First-principles data

r2SCAN with HSE06 band edges gives a cobalt-on-magnesium substitution (Co_Mg) in Ba3MgNb2O9 (barium magnesium niobate) (P-3m1) (remark: further charges may be stable) a zero-phonon transition energy for electron capture by the q = +1 defect of 2.25 eV, an E_rel (e⁻ capture at q = +1) of 0.83 eV, a mean energy of the phonons coupled to electron capture by a center of charge +1 of 69 meV, a Huang–Rhys factor S (lower bound, electron capture, q = +1) of 12.0, a configuration-coordinate crossing-point barrier for electron capture by the +1 charge state of 0.61 eV and an emission maximum assuming radiative electron capture by a center of charge +1 of 1.42 eV.